With r2SCAN + SOC, we obtain for conduction electrons in HgVO<sub>3</sub> (space group P-1, No. 2) a Seebeck coefficient at room temperature and a carrier concentration of 1e+18 cm⁻³ of -632 μV/K, a Seebeck coefficient at room temperature and a carrier concentration of 1e+19 cm⁻³ of -435 μV/K, a Seebeck coefficient at room temperature and a carrier concentration of 1e+20 cm⁻³ of -242 μV/K and a Seebeck coefficient at room temperature and a carrier concentration of 1e+21 cm⁻³ of -87 μV/K.
With r²SCAN, we obtain for the (001) surface of SrS<sub>3</sub> (strontium trisulfide) (space group P-42<sub>1</sub>m, No. 113) (outermost layer 2 S, subsurface S) a surface energy per unit area of 0.42 J m⁻².
Calculations on Ti<sub>4</sub>N<sub>3</sub> (space group Cmmm, No. 65) ([010] axis strained uniaxially by -2.25%) with HSE06 yield a theoretical E<sub>g</sub> of 0.00 eV.
With r2SCAN+rVV10, we obtain for AgZnInF<sub>6</sub> (space group R3, No. 146) an electron DOS mass of 0.46 m₀, a hole DOS mass of 23.95 m₀, a minimum CB to CB+1 separation ΔE<sub>min</sub> around the CBM of 4.29 eV, an effective electron mass m<sub>n</sub>* in the direction of lowest mass of 0.46 m₀, an electron effective mass in the heaviest direction of 0.48 m₀ and a magnitude of the exchange splitting of the conduction band edge of 0.00 eV.
With r²SCAN, we obtain for Ni5RhPt4 (space group P4/mmm) an absolute local spin moment on Ni including SOC of 0.95 μB, an absolute local spin moment on Rh including SOC of 0.99 μB, an absolute local spin moment on Pt including SOC of 0.36 μB and a total m<sub>s</sub> (with SOC) of 6.78 μB per formula unit.
Calculations on NbTiMo<sub>2</sub> (space group F-43m, No. 216) with HSE06 yield a lowest optical phonon frequency at Γ (imaginary shown as negative) of 188.1 1/cm.
Calculations on Y<sub>2</sub>Ru<sub>3</sub>Zn (space group R-3m, No. 166) with r²SCAN yield an Y magnetic moment of -0.14 μB and a Ru magnetic moment of 0.77 μB.
Calculations on BaSc2As2 (space group I4/mmm) with r2SCAN+rVV10 yield an atomic volume of 26.7 Å3/atom.
With r2SCAN+U, we obtain for Na<sub>3</sub>FeSiO<sub>4</sub>(BO<sub>3</sub>) (space group P2<sub>1</sub>/m, No. 11) a distance to the convex hull of 41 meV/atom and a ρ of 3.03 g cm⁻³.
With r²SCAN, we obtain for Cs<sub>3</sub>RbAg<sub>2</sub>F<sub>9</sub> (space group P-3m1, No. 164) an E<sub>f</sub> of -2.23 eV atom⁻¹.
With r2SCAN+rVV10, we obtain for a film of SiC(110) (F-43m) on Ba<sub>2</sub>BiSbO<sub>6</sub>(10-14) (R-3) an interface separation energy of 2.01 J m⁻², a shortest interatomic distance across the interface of 1.64 angstrom and an interface dipole (ID) of 0.952 eV.
Calculations on GaAl<sub>2</sub>P<sub>3</sub> (space group I-4m2, No. 119) (under uniaxial strain of +2.4% in the [001] direction, other dimensions fixed) with PBEsol+SOC yield a theoretical E<sub>g</sub> of 1.40 eV.
Calculations on a neutral Se vacancy (site 6 of 7) in TaW3Se7Te (space group P3m1) (48-atom cell) with rVV10 yield a near-Fermi-level density of states (DOS, window half-width ≈ 0.4 eV) of 0.307 states/eV per atom.
With r²SCAN, we obtain for the (11-3) surface of CaPd<sub>3</sub>Si<sub>2</sub> (space group C2/m, No. 12) a surface energy per unit area of 1.18 J m⁻².
Calculations on HfSeS/WSeTe bilayer with HSE06 with r2SCAN's spin-orbit shift (remark: unreliable, as it has next to no gap) yield a theoretical band gap E<sub>g</sub> of the bottom layer of 1.493 eV and a theoretical band gap E<sub>g</sub> of the top layer of 1.411 eV.
With r2SCAN with HSE06 band edges, we obtain for N vacancy in Sr2O(CN2) (space group R-3m) (in the growth that favours it most) (remark: further charges may be stable) a defect formation enthalpy with the Fermi energy at midgap of 0.16 eV.
With PBEsol, we obtain for CuAl (space group Pm, No. 6) a near-Fermi-level density of states (DOS, window half-width ≈ 0.2 eV) of 0.281 states/eV per atom.
Calculations on Mg<sub>2</sub>InPN<sub>4</sub> (space group Pmn2<sub>1</sub>, No. 31) with HSE06 yield an E<sub>f</sub> of -0.74 eV atom⁻¹.
With r2SCAN+rVV10, we obtain for RbCdSb (space group P4/nmm, No. 129) a DOS at the Fermi level (SOC included) of 0.05 per eV per atom.
With r²SCAN, we obtain for the (101) surface of ErTiSi (space group P4/nmm) (ending in half a plane of Si over Ti) a scalar surface stress ½ Tr f (positive if tensile) of 0.7 N/m.
Calculations on the (21-30) surface of wurtzite gallium monoarsenide (space group P6<sub>3</sub>mc, No. 186) with r2SCAN+rVV10 yield a surface energy per unit area of 0.77 J m⁻². Experiment gives GaAs (zinc-blende, F-43m) a surface energy of 0.86 J/m² ((110) face).
With BLYP, we obtain for Fe<sub>Co</sub> (next to 6 Co and 6 Cu) in Co<sub>4</sub>NiCu<sub>3</sub> (space group R-3m, No. 166) (1 in every 16 substituted) a near-Fermi-level density of states (DOS, window half-width ≈ 0.4 eV) of 1.081 states/eV per atom, a spin polarization P close to the Fermi level of -63.89 %, a total spin moment m<sub>s</sub> of the cell of 26.77 μB and a maximum local spin moment of 2.533 μB.
With r2SCAN + SOC, we obtain for Na(H<sub>2</sub>S)(SeH) (space group C2/m, No. 12) a valence-band spin-splitting energy of 0.00 meV, a spin-splitting parameter α of the valence band of 0.00 eV Å, an energy separation of the spin-split conduction bands of 0.00 meV and a spin-splitting coefficient α<sub>CB</sub> of 0.00 eV Å.
Calculations on ScAsS (space group Pnma, No. 62) with r²SCAN yield a modulus of rigidity (G) of 40 GPa and a modulus of elasticity of 97 GPa.